When Fe₇Ga₃ [C2/m] is calculated with MACE-MPA-0 (machine-learned potential), the lowest optical-branch frequency at the BZ center (negative for an imaginary mode) is 82.38 cm^-1.
We ran DFT (r2SCAN) on Y₄ScIr₅ [P4/mmm] and found that its shear modulus G is 51.3 GPa, its Young modulus is 138 GPa, its Poisson's ratio (μ) is 0.34, its crystallographic density D_x is 11.8 g/cm3, its incompressibility K is 145 GPa and its A_U is 0.40.
When KS₂F₉ [P-1] is calculated with r2SCAN+rVV10, the effective mass of electrons at an angle of 19° to the crystallographic b axis is 15 m0 and the electron effective mass at 20° from the normal to the bc plane is 43 m0.
When La₂Rh₄ZnGe₃ [P-4m2] is calculated with DFT (r2SCAN), the occupation n_5d per La atom is 2.1, the occupied La 5d band center relative to the Fermi level is -2.73 eV, the occupation n_4f per La atom is 0.2, the occupied La 4f band center relative to the Fermi level is -1.95 eV, the occupation n_4d per Rh atom is 8.4 and the occupied Rh 4d band center relative to the Fermi level is -2.72 eV.
When Ta6TiV3Ag2 [I4mm] is calculated with MACE-MPA-0 (machine-learned potential) (remark: doubtful: it relaxed to a cell whose proportions differ from the given one's by over 8%), the lowest optical-branch frequency at the BZ center (negative for an imaginary mode) is 53.40 cm^-1.
When Cs₃Tl(SeO₃)₂ [P-3m1] is calculated with r2SCAN shifted to the HSE06 gap + spin-orbit coupling, the static index of refraction (electronic only) is 1.80, the electronic dielectric constant is 3.25, the refractive index at 589 nm is 1.85, the Δn (long-wavelength limit) is 0.092, the birefringence at 589 nm is 0.104 and the Abbe number is 23.
We ran DFT (r2SCAN) on ScZr2ZnO [P4/mmm] (remark: metallic, and in good metals electrons carry most of the heat) and found that its Pugh's ratio B/G is 3.68, its longitudinal elastic wave velocity (v_l) is 5.41 km s⁻¹, its transverse elastic wave velocity v_t is 2.42 km s⁻¹, its average speed of sound is 2.73 km s⁻¹, its characteristic Debye temperature Θ is 317 K and its minimum lattice thermal conductivity is 0.87 W/(m·K).
We ran r2SCAN+rVV10 shifted to the HSE06 gap on C₁₉H₁₂N₂O₂ [C222₁] and found that its static index of refraction (electronic only) is 1.87, its electronic dielectric constant is 3.50, its refractive index at 589 nm is 1.94, its Δn (long-wavelength limit) is 0.390, its birefringence at 589 nm is 0.454 and its Abbe number is 16.